DFT results

crystal  symmetry  case  lab value  functional  remark  result
L10 CoPt  P4/mmm  -1.2% uniaxial strain along [110]  -  GGA-PBEsol  -  lowest zone-centre optic mode frequency (negative when imaginary) 155.6 cm⁻¹
Mo3 Nb4 Pt1  Pmmm  +4.5% biaxial strain in the (001) plane, other dimensions held  -  r²SCAN  -  lowest zone-centre optic mode frequency (negative when imaginary) 41.20 cm⁻¹
LiAuZn2Ge  I4mm  -  -  PET-OMat-S (machine-learned potential)  -  lowest zone-centre optic mode frequency (negative when imaginary) 68.69 cm⁻¹
Hf1 Ru1 Ti1 Zn1  I4/mmm  -  -  HSE  -  lowest zone-centre optic mode frequency (negative when imaginary) 108.1 cm⁻¹
C1 N1 Nb2 Ta2  P3m1  +2% biaxial strain in the (11-20) plane  -  PET-OMat-S (machine-learned potential)  -  lowest zone-centre optic mode frequency (negative when imaginary) 46.90 cm⁻¹
zinc-blende ZnSe  -  +2.25% shear strain between [110] and [001]  unstrained ZnSe (F-43m): thermal conductivity 18 W/(m K) (polycrystal, CVD)  GGA-PBEsol  -  lowest zone-centre optic mode frequency (negative when imaginary) 207.8 cm⁻¹; isotropic average of the lattice thermal conductivity tensor at 300 K 19.31 W/mK; average lattice thermal conductivity of the isotopically pure crystal at 300 K 20.32 W/mK
Au1 In1 Ni1  Imma  -  -  HSE  -  lowest zone-centre optic mode frequency (negative when imaginary) 29.43 cm⁻¹
HgAsP  R3m  -  -  r²SCAN  -  lowest zone-centre optic mode frequency (negative when imaginary) 17.57 cm⁻¹
CdI2-type hafnium disulphide  -  -  -  DFT-LDA  -  lowest zone-centre optic mode frequency (negative when imaginary) 154.5 cm⁻¹
BaAuIn3  I4mm  -  -  GGA-PBEsol  -  lowest zone-centre optic mode frequency (negative when imaginary) 44.10 cm⁻¹
ordered PbS0.75Se0.25  R3m  -  -  GGA-PBEsol  -  lowest zone-centre optic mode frequency (negative when imaginary) 35.29 cm⁻¹; average high-frequency dielectric constant 10.73; long-wavelength index of refraction (isotropic average) 3.275
Be1 Cd2 S1 Se2  Imm2  -  -  PET-OMAD-S (machine-learned potential)  -  lowest zone-centre optic mode frequency (negative when imaginary) 38.63 cm⁻¹
MnC18N5H16O4  P-1  +1.5% uniaxial strain along [001]  -  rVV10  doubtful: the cell isn't fully relaxed  lowest zone-centre optic mode frequency (negative when imaginary) 31.42 cm⁻¹
Hf1 S6 Ti2  P-31m  -  -  rVV10  -  lowest zone-centre optic mode frequency (negative when imaginary) 41.81 cm⁻¹
Ge5 La1  Immm  +2.25% biaxial strain in the (100) plane  -  HSE  -  lowest zone-centre optic mode frequency (negative when imaginary) 74.44 cm⁻¹
Cl6 Sn1 Zr1  R-3  +1.6% uniaxial strain along [0001], other dimensions held  -  SOGGA  -  lowest zone-centre optic mode frequency (negative when imaginary) 51.17 cm⁻¹